Computed values

r²SCAN run on hexagonal LiCdBO3 (remark: signs depend on the cell's orientation) finished: r11^el = -1.11 pm/V, r22^el = 0.58 pm/V
r²SCAN run on Sr4LaO(BO3)3 (Cm) (remark: signs depend on the cell's orientation) finished: r33^el = 0.32 pm/V, r53^el = 0.40 pm/V, r62^el = -0.74 pm/V, r42^el = -0.49 pm/V, r21^el = -0.75 pm/V, r31^el = 0.41 pm/V
r2SCAN and r2SCAN+rVV10 run on epsilon-GaSe (remark: signs depend on the cell's orientation) finished: r22^el = 2.21 pm/V
r²SCAN run on Cd4Al6MoO16 (I-43m) (remark: signs depend on the cell's orientation) finished: r41^el = -0.29 pm/V
r2SCAN and r2SCAN+rVV10 run on BaLa2S4 (I-42d) (remark: signs depend on the cell's orientation) finished: r41^el = -0.51 pm/V, r63^el = -0.50 pm/V
r²SCAN run on Ba8In8O19 (Cm) (remark: signs depend on the cell's orientation) finished: r13^el = -0.40 pm/V, r33^el = -0.23 pm/V, r51^el = -0.38 pm/V, r21^el = 0.14 pm/V, r31^el = -0.09 pm/V, r23^el = 0.25 pm/V
r²SCAN run on Ca2ZnO3 (Cmc21) (remark: signs depend on the cell's orientation) finished: r33^el = -1.33 pm/V, r13^el = -0.08 pm/V, r51^el = -0.08 pm/V, r23^el = -0.03 pm/V, r42^el = -0.03 pm/V
r²SCAN run on α-LiNH2 (I-4) (remark: signs depend on the cell's orientation) finished: r63^el = 0.21 pm/V, r41^el = 0.21 pm/V, r51^el = -0.09 pm/V, r13^el = -0.09 pm/V
r²SCAN run on LiBaB3S6 (Cc) (remark: signs depend on the cell's orientation) finished: r62^el = -1.27 pm/V, r21^el = -1.21 pm/V, r11^el = 0.97 pm/V, r42^el = 0.60 pm/V, r33^el = -0.49 pm/V, r23^el = 0.32 pm/V
r²SCAN run on Zn2NF (I-42d) (remark: signs depend on the cell's orientation) finished: r41^el = 0.51 pm/V, r63^el = 0.51 pm/V
r²SCAN run on AgZn2AlSe4 (I-42m) (remark: signs depend on the cell's orientation) finished: r41^el = 1.89 pm/V, r63^el = 1.86 pm/V
r2SCAN and r2SCAN+rVV10 run on orthorhombic GeS2 (Fdd2) (remark: signs depend on the cell's orientation) finished: r51^el = -2.52 pm/V, r13^el = -2.19 pm/V, r33^el = -1.62 pm/V, r42^el = 1.38 pm/V, r23^el = 1.15 pm/V
r2SCAN and r2SCAN+rVV10 run on MgGa2SnAs4 (I-42m) (remark: signs depend on the cell's orientation) finished: r63^el = -4.03 pm/V, r41^el = -3.92 pm/V
r²SCAN run on ordered Mg0.25Zn0.75Se (I-42m) (remark: signs depend on the cell's orientation) finished: r63^el = 1.90 pm/V, r41^el = 1.90 pm/V
r²SCAN run on ordered Cd0.25Zn0.75S (P-43m) (remark: signs depend on the cell's orientation) finished: r41^el = -1.50 pm/V
r2SCAN and r2SCAN+rVV10 run on SiNF (Pmn21) (remark: signs depend on the cell's orientation) finished: r13^el = 0.34 pm/V, r51^el = 0.35 pm/V, r23^el = -0.13 pm/V, r42^el = -0.11 pm/V
r²SCAN run on Cu3GaAl2Se6 (C2) (remark: signs depend on the cell's orientation) finished: r61^el = 1.21 pm/V, r43^el = -1.11 pm/V, r12^el = 1.20 pm/V, r32^el = -1.11 pm/V, r52^el = 0.24 pm/V, r63^el = 0.24 pm/V
r²SCAN run on BeCdSn2P4 (I-4) (remark: signs depend on the cell's orientation) finished: r41^el = 2.14 pm/V, r63^el = 2.14 pm/V, r51^el = 0.83 pm/V, r13^el = 0.83 pm/V
r²SCAN run on half-Heusler TiNiSn (remark: signs depend on the cell's orientation) finished: r41^el = 0.20 pm/V
r²SCAN run on ScP3O9 (Cc) (remark: signs depend on the cell's orientation) finished: r42^el = 0.49 pm/V, r23^el = 0.49 pm/V, r11^el = 0.27 pm/V, r13^el = -0.13 pm/V, r33^el = -0.15 pm/V, r21^el = 0.03 pm/V